DFT results

* Au2Y4O (space group P2_1/m): r2SCAN meta-GGA net magnetization 0.016 T
* GaNi6Ge (space group P4/mmm): r2SCAN meta-GGA net magnetization 0.18 T, spin polarisation P(E_F) -75 %
* Na4V2P3O12 (space group Cc): r2SCAN+U net magnetization 0.24 T, spin polarisation P(E_F) 100 %
* Eu5Si3 (space group I4/mcm): r2SCAN meta-GGA net magnetization 1.82 T, spin polarisation P(E_F) 86 %
* SnIr2La5 (space group I4/mcm): r2SCAN meta-GGA net magnetization 0.020 T, spin polarisation P(E_F) 2 %
* CsMnHfS3 (space group Cmcm): r2SCAN meta-GGA net magnetization 0.31 T, spin polarisation P(E_F) -100 %
* Pt2Pd2Rh (space group R-3m): r2SCAN meta-GGA net magnetization 0.41 T, spin polarisation P(E_F) -2 %
* Pt2Rh5Ni5 (space group C2/m): r2SCAN meta-GGA net magnetization 0.73 T, spin polarisation P(E_F) -37 %
* Rb2PuTa2O7 (space group I4/mmm): r2SCAN meta-GGA net magnetization 0.35 T, spin polarisation P(E_F) 81 %
* Ti2Ce2O5Se2 (space group I4/mmm): r2SCAN meta-GGA net magnetization 0.11 T, spin polarisation P(E_F) 78 %
* EuI3O9 (space group P2_1/c): r2SCAN meta-GGA net magnetization 0.35 T
* Mo3Pu2Si4 (space group P2_1/c): r2SCAN meta-GGA net magnetization 0.73 T, spin polarisation P(E_F) 47 %
* Mn4CaO8 (space group R-3m): r2SCAN+U net magnetization 0.28 T, spin polarisation P(E_F) 15 %
* CaScPu2O8 (space group Pmmn): r2SCAN meta-GGA net magnetization 0.35 T
* Cu5Cr2O18P4 (space group C2/m): r2SCAN+U net magnetization 0.037 T
* NiCo2Si (space group Fm-3m): r2SCAN meta-GGA net magnetization 0.90 T, spin polarisation P(E_F) -65 %